Pb2PtBr8 (space group C2/m) by r2SCAN+rVV10 -> electron DOS effective mass 2.9 m0, effective DOS Nc (T = 300 K) 1.3e+20 cm^-3, energy separation to the next conduction band 0.30 eV, effective mass of holes 1.8 m0, effective hole mass for density of states calculations 2.8 m0, valence-band effective DOS at 300 K 1.2e+20 cm^-3